With PET-MAD-S 1.6+D3(BJ) (machine-learned potential), we obtain for LuClAt2 (R3m, rhombohedral) a formation energy of -1.6 eV/atom.

Calculations on C17H10N5O8S4 (P-1, triclinic) with rMS-RPBEl (remark: doubtful: it includes the strain energy of another functional's geometry) yield a formation energy of 0.0 eV/atom.

In the lab, W2N (face-centred cubic, Fm-3m) shows a formation enthalpy of -17.2 kcal/mol. With HSE, we obtain for ditungsten nitride (W2N) (P42/mnm, tetragonal) a formation energy of 0.1 eV/atom.

Calculations on Ti4ZnC2P (P-6m2) with GGA-PBEsol yield a formation energy of -0.8 eV/atom.

With r2SCAN+U, we obtain for Rb2ScPu3O12 (C2/m, monoclinic) a formation energy of -2.6 eV/atom.

With r²SCAN, we obtain for CsRb2GdF6 (C2/m, monoclinic) a formation energy of -3.5 eV/atom.

Calculations on MnZr2S4 (C2/m, monoclinic) with r²SCAN yield a formation energy of -1.6 eV/atom.

Calculations on Pa3As4 (I-43d) with r²SCAN yield a formation energy of -1.2 eV/atom.

With r2SCAN+D3(BJ), we obtain for VPtS3Se (P3m1, trigonal) a formation energy of -0.7 eV/atom.

With r²SCAN, we obtain for ZnPdPt2O6 (Cmmm, orthorhombic) a formation energy of -0.9 eV/atom.

With r²SCAN, we obtain for CsAc(SeO4)2 (P-3) a formation energy of -1.7 eV/atom.

With r²SCAN, we obtain for MgRuSn2 (P42/mnm) a formation energy of -0.2 eV/atom.